Simulation summary

At the HSE06 hybrid DFT level, Tl3Pu2VS6 (C2/m) shows a calculated band gap of 1.24 eV.